Cs3GaWO6 [P2] / DFT (r2SCAN) / density 5.15 g/cm³ / ΔE vs. competing phases 27 meV per atom / crystal binding energy relative to isolated atoms 4.93 eV atom⁻¹
rhombohedral TiNbC [R3m, rhombohedral] / DFT (r2SCAN) / density 6.186 g/cm³ / mean nearest-neighbour distance 2.133 Å / unit cell dimension a 3.114 Å / cell length c 14.65 Å / average nearest-neighbor distance at the 3-coordinate Nb site 2.183 Å
orthorhombic ZrGeTe4 [Cmc21, orthorhombic] / DFT (r2SCAN) / density 5.93 g/cm³ / ΔE vs. competing phases -35 meV per atom / crystal binding energy relative to isolated atoms 3.71 eV atom⁻¹
AlB2-type niobium diboride / DFT (PBEsol) / density 6.974 g/cm³ / mean nearest-neighbour distance 2.001 Å / unit cell dimension a 3.096 Å / cell length c 3.286 Å / average nearest-neighbor distance at the 12-coordinate Nb site 2.428 Å; vs expt.: density = 6.98 g/cm³ (hexagonal), a = 3.089, c = 3.3 Å (ε, AlB2 type)
hexagonal HfZr2 [P-6m2, hexagonal], ISPIN = 1 / DFT (r2SCAN) / density 8.74 g/cm³ / crystal binding energy relative to isolated atoms 5.88 eV atom⁻¹ / electronic density of states at the Fermi level N(EF) 0.882 per eV per atom
hexagonal LaPt6B2 [P6/mmm, hexagonal] / DFT (r2SCAN) / density 14.55 g/cm³ / ΔE vs. competing phases -81 meV per atom / crystal binding energy relative to isolated atoms 6.35 eV atom⁻¹ / electronic density of states at the Fermi level N(EF) 0.28 per eV per atom
monoclinic La2BN4 [C2/m, monoclinic] / DFT (r2SCAN) / density 5.15 g/cm³ / ΔE vs. competing phases 78 meV per atom / crystal binding energy relative to isolated atoms 6.02 eV atom⁻¹ / electronic density of states at the Fermi level N(EF) 0.19 per eV per atom
hexagonal sodium zinc antimonide [P63/mmc, hexagonal] / r2SCAN+rVV10 / density 4.58 g/cm³ / crystal binding energy relative to isolated atoms 2.26 eV atom⁻¹